DFT results

r²SCAN run on Cu2MnSnTeSe3 (Cm) finished: cell volume = 400.4 Å³, number of atoms in the cell = 16
r2SCAN+rVV10 run on Ru2SbS3 (C2/m) finished: unit-cell volume (Z = 4) = 409.4 Å³
r²SCAN run on BaSrPt (Pnma) finished: volume of the unit cell = 457.8 Å³, number of formula units Z = 4
PET-OMat-S (machine-learned potential) run on AgAlIn2 (Amm2, orthorhombic) finished: volume of the unit cell = 182.1 Å³, number of atoms in the cell = 8
rev-vdW-DF2 run on Bi2O2ClBr (P4mm, tetragonal) finished: unit cell volume = 119.8 Å³, number of formula units Z = 1
LDA run on InAlN2 (Pmc21, orthorhombic) finished: volume of the conventional unit cell = 99.88 Å³, number of formula units Z = 2
HSE06 run on La3BiIn4O12 (Pm) finished: unit cell volume = 279.1 Å³, number of atoms in the cell = 20
r2SCAN+rVV10 run on Ge15P8Te3Se (Pm-3n) finished: unit-cell volume (Z = 2) = 1091 Å³, volume per atom = 20.21 Å³